First-principles data

We ran r2SCAN+rVV10 on C16H30N4O2S2 (P-1) and found that its mean electron mass is 3.90 electron masses.
We ran r²SCAN on SiO2 (silica) (P2_1/c) and found that its mean electron mass is 0.54 electron masses. When SiO2 (amorphous) is measured, the electron mass is 0.5 m_e (film, tunnelling effective mass, thermally grown thin oxide, Fowler-Nordheim tunnelling).
We ran r²SCAN on CuLaO3Rb (C2/m) and found that its mean electron mass is 1.90 electron masses.
We ran r²SCAN on ordered CdSn0.5Ge0.5P2 (Aem2) and found that its mean electron mass is 0.08 electron masses.
We ran r2SCAN+U on As2Ba2MnO8 (P2_1/c) and found that its mean electron mass is 0.46 electron masses.
We ran r²SCAN on FLaO4Ru (C2/m) and found that its mean electron mass is 16.00 electron masses.
We ran PBEsol+U on CaF5Ga (Immm) and found that its mean electron mass is 0.58 electron masses.
When Ba2LaMoO6 (C2/m) is calculated with r2SCAN+U, the mean electron mass is 1.30 electron masses.
When Cs2Er2HfTe6 (C2/m) is calculated with r2SCAN+rVV10, the mean electron mass is 0.56 electron masses.
We ran r2SCAN+U+rVV10 on Cl8CrFe2 (Cm) and found that its mean electron mass is 27.00 electron masses.
We ran r2SCAN+rVV10 on Fr2IF (P4/nmm) and found that its mean electron mass is 0.34 electron masses.
We ran LDA on MgGeO3 (magnesium metagermanate) (C2/m) and found that its mean electron mass is 0.34 electron masses.
We ran GGA-PBEsol on Mg3S5SeZn3 (P1) and found that its mean electron mass is 0.20 electron masses.
We ran r2SCAN+rVV10 on BeHgTe2 (Pmc2_1) and found that its mean electron mass is 0.30 electron masses.
We ran r²SCAN on ZnCN2 (zinc cyanamide) (R-3m) and found that its mean electron mass is 0.67 electron masses.
We ran r2SCAN+D3(BJ) on GeLi2N2O2Zr (Pmm2) and found that its mean electron mass is 0.34 electron masses.
When As2MgO6 (P-31m) is calculated with r²SCAN, the mean electron mass is 0.40 electron masses.
When Mg3MnS4 (P-43m) is calculated with r²SCAN, the mean electron mass is 1.30 electron masses.
We ran r²SCAN on KTl2AgF8 (Pmmm) and found that its mean electron mass is 0.51 electron masses.
When ordered In0.5Al1.5S0.5Te2.5 (Cm) (P = 3 GPa) is calculated with LDA (remark: doubtful), the mean electron mass is 0.23 electron masses.
When ClCu2HgI3 (Cm) is calculated with r2SCAN+rVV10, the mean electron mass is 0.26 electron masses.
When Al2CaSe4 (I422) is calculated with GGA-PBEsol, the mean electron mass is 0.37 electron masses.
We ran r²SCAN on Ba16O37Re6 (C2/m) and found that its mean electron mass is 1.30 electron masses.
When HfO8Pb2Si (I-4m2) is calculated with rMGGAC, the mean electron mass is 0.28 electron masses.
When ordered W0.5Mo0.5O3 (R3m) is calculated with GGA-PBEsol, the mean electron mass is 0.78 electron masses.
We ran r2SCAN+rVV10 on BiKLiTl (R3m) and found that its mean electron mass is 0.27 electron masses.
When B15BaK7O30Y2 (R32) is calculated with r²SCAN, the mean electron mass is 0.65 electron masses.
When Sr2EuSbO6 (R-3) is calculated with r²SCAN, the mean electron mass is 6.90 electron masses.
We ran r2SCAN+rVV10 on AmCl4 (P-1) and found that its mean electron mass is 42.00 electron masses.
When BGaIn2NP3 (P1) ((010) in-plane biaxial strain of +1%) is calculated with r²SCAN, the mean electron mass is 0.15 electron masses.
When AgAsKRb (P2_1/m) is calculated with r2SCAN+rVV10, the mean electron mass is 0.41 electron masses.
We ran r²SCAN on La2O6PbSn (R3) and found that its mean electron mass is 1.48 electron masses.